eitelite Na2Mg(CO3)2 was studied in r²SCAN, where its formation enthalpy equals -2.04 eV/atom.